Simulation summary

- MoWNbC3 [No. 38]: hybrid DFT (HSE06) calculated band gap 0.00 eV
- SnHf5N8 [No. 216]: MVS calculated band gap 1.80 eV
- C14H26N4O10 [No. 2]: hybrid DFT (HSE06) calculated band gap 4.39 eV
- Na4CsBr5 [No. 12]: hybrid DFT (HSE06) calculated band gap 5.21 eV